At the r2SCAN level, Zr3RuRh2 [P4/mmm, #123] shows a formation energy relative to the convex hull of 53 meV/atom, a cohesive energy (E_coh) of 6.48 eV per atom, a total density of states (TDOS) at EF of 0.77 per eV per atom, a bare linear specific-heat coefficient γb of 10.92 mJ/(mol K²) and a density of 9.17 g/cm3.

At the r2SCAN level, Cr2Pd8As [Immm] shows a formation energy relative to the convex hull of 69 meV/atom, a cohesive energy (E_coh) of 4.06 eV per atom, a total density of states (TDOS) at EF of 0.61 per eV per atom, a bare linear specific-heat coefficient γb of 15.8 mJ/(mol K²) and a density of 10.11 g/cm3.

According to r2SCAN, Sr3IrIn3 [C2/m, #12] has a formation energy relative to the convex hull of 37 meV/atom, a cohesive energy (E_coh) of 3.31 eV per atom, a total density of states (TDOS) at EF of 0.60 per eV per atom, a bare linear specific-heat coefficient γb of 9.87 mJ/(mol K²), a density of 6.16 g/cm3 and a formation energy E_f calculated with spin–orbit coupling (SOC) of -0.495 eV per atom.

According to r2SCAN, Y2Ir4AlSn3 [P-4m2, #115] has a formation energy relative to the convex hull of 161 meV/atom, a cohesive energy (E_coh) of 5.67 eV per atom, a total density of states (TDOS) at EF of 0.62 per eV per atom, a bare linear specific-heat coefficient γb of 14.6 mJ/(mol K²), a density of 10.91 g/cm3 and a formation energy E_f calculated with spin–orbit coupling (SOC) of -0.640 eV per atom.

At the r2SCAN level, Y4Mg3Ir [P4/mmm] shows a formation energy relative to the convex hull of 54 meV/atom, a cohesive energy (E_coh) of 3.90 eV per atom, a total density of states (TDOS) at EF of 0.80 per eV per atom, a bare linear specific-heat coefficient γb of 15.20 mJ/(mol K²), a density of 5.05 g/cm3 and a formation energy E_f calculated with spin–orbit coupling (SOC) of -0.301 eV per atom.

At the r2SCAN+rVV10 level, Y4SnSb2 [I-42d, #122] shows a formation energy relative to the convex hull of 45 meV/atom, a cohesive energy (E_coh) of 4.89 eV per atom, a total density of states (TDOS) at EF of 0.48 per eV per atom, a bare linear specific-heat coefficient γb of 7.91 mJ/(mol K²), a density of 6.10 g/cm3 and a formation energy E_f calculated with spin–orbit coupling (SOC) of -1.113 eV per atom.

At the r2SCAN level, Bi3RhO7 [C222_1, #20] shows a formation energy relative to the convex hull of 44 meV/atom, a cohesive energy (E_coh) of 4.04 eV per atom, a total density of states (TDOS) at EF of 0.46 per eV per atom, a bare linear specific-heat coefficient γb of 12.0 mJ/(mol K²), a density of 9.23 g/cm3 and a formation energy E_f calculated with spin–orbit coupling (SOC) of -0.987 eV per atom.

According to r2SCAN, W6B4C [Pbam, #55] has a formation energy relative to the convex hull of 63 meV/atom, a cohesive energy (E_coh) of 7.54 eV per atom, a total density of states (TDOS) at EF of 0.29 per eV per atom, a bare linear specific-heat coefficient γb of 7.4 mJ/(mol K²), a density of 15.98 g/cm3 and a formation energy E_f calculated with spin–orbit coupling (SOC) of -0.223 eV per atom.

According to r2SCAN, YMg2Au4Sn [R-3m, #166] has a formation energy relative to the convex hull of 128 meV/atom, a cohesive energy (E_coh) of 3.63 eV per atom, a total density of states (TDOS) at EF of 0.34 per eV per atom, a bare linear specific-heat coefficient γb of 6.40 mJ/(mol K²), a density of 10.65 g/cm3 and a formation energy E_f calculated with spin–orbit coupling (SOC) of -0.572 eV per atom.

At the r2SCAN level, Hf2ZrCu9 [R-3m] shows a formation energy relative to the convex hull of 75 meV/atom, a cohesive energy (E_coh) of 4.56 eV per atom, a total density of states (TDOS) at EF of 0.70 per eV per atom, a bare linear specific-heat coefficient γb of 19.8 mJ/(mol K²), a density of 10.05 g/cm3 and a formation energy E_f calculated with spin–orbit coupling (SOC) of -0.101 eV per atom.

At the r2SCAN level, Sc4Ir2PtZn [R-3m] shows a formation energy relative to the convex hull of 12 meV/atom, a cohesive energy (E_coh) of 5.69 eV per atom, a total density of states (TDOS) at EF of 0.39 per eV per atom, a bare linear specific-heat coefficient γb of 7.44 mJ/(mol K²), a density of 9.95 g/cm3 and a formation energy E_f calculated with spin–orbit coupling (SOC) of -0.991 eV per atom.

According to r2SCAN, Ag3SnI2F6 [C2/m, #12] has a formation energy relative to the convex hull of 22 meV/atom, a cohesive energy (E_coh) of 3.22 eV per atom, a total density of states (TDOS) at EF of 0.44 per eV per atom, a bare linear specific-heat coefficient γb of 12.5 mJ/(mol K²), a density of 5.70 g/cm3 and a formation energy E_f calculated with spin–orbit coupling (SOC) of -1.577 eV per atom.

According to r2SCAN, LaPt3P [P4mm] has a formation energy relative to the convex hull of 15 meV/atom, a cohesive energy (E_coh) of 6.00 eV per atom, a total density of states (TDOS) at EF of 0.54 per eV per atom, a bare linear specific-heat coefficient γb of 6.40 mJ/(mol K²), a density of 13.66 g/cm3 and a formation energy E_f calculated with spin–orbit coupling (SOC) of -1.101 eV per atom.

At the r2SCAN level, CaMg4Zn [Pmma, #51] shows a formation energy relative to the convex hull of 12 meV/atom, a cohesive energy (E_coh) of 1.84 eV per atom, a total density of states (TDOS) at EF of 0.43 per eV per atom, a bare linear specific-heat coefficient γb of 6.00 mJ/(mol K²) and a density of 2.34 g/cm3.

At the r2SCAN level, ZrAuInGa [Pmmm, #47] shows a formation energy relative to the convex hull of 72 meV/atom, a cohesive energy (E_coh) of 4.08 eV per atom, a total density of states (TDOS) at EF of 0.31 per eV per atom, a bare linear specific-heat coefficient γb of 2.96 mJ/(mol K²), a density of 10.29 g/cm3 and a formation energy E_f calculated with spin–orbit coupling (SOC) of -0.500 eV per atom.

According to r2SCAN, CaYPd2 [P4/mmm, #123] has a formation energy relative to the convex hull of 26 meV/atom, a cohesive energy (E_coh) of 4.38 eV per atom, a total density of states (TDOS) at EF of 0.46 per eV per atom, a bare linear specific-heat coefficient γb of 4.32 mJ/(mol K²) and a density of 6.66 g/cm3.